First-principles data

1. KCoHfSe3 (P21/m): r²SCAN V_zz at the K nucleus -1.18 ×10²¹ V/m², EFG asymmetry (K) 0.00, absolute value of eQV_zz/h at the potassium nucleus 1.72 MHz, max. NQR freq. (K) 0.861 MHz, V_zz at the Co nucleus 2.57 ×10²¹ V/m², EFG asymmetry (Co) 0.07
2. perovskite sodium nickel fluoride: r2SCAN+U Δa/a_0 in percent at a ΔV/V_0 of 1% 0.24, percent change in lattice parameter b per 1% change in volume 0.35, percent c-axis strain at 1% volumetric strain 0.41
3. Bi₂NiTcO₆ (P2₁/c, No. 14): r2SCAN+U effective DOS N_v (T = 300 K) 9.2e+19 cm⁻³, separation of the two highest valence bands in the VBM spin channel 0.00 eV, energy separation between the spin-up and spin-down valence-band maxima 0.93 eV
4. K₂PdH₄ (I4/mmm, No. 139): HSE theoretical smallest valence-to-conduction band separation at the same k-point 3.91 eV, theoretical electronic band gap E_g with SOC included 3.87 eV